{"formula": "Mg2BrI3", "sg": "Pm, monoclinic", "case": "+3% uniaxial strain along [010]", "xc": "HSE06+D3", "computed band-gap energy [eV]": 4.5}